Calculated properties

LaTiSbO6 in P312 / GGA-PBEsol / cell volume (9 atoms): 121.6 Å³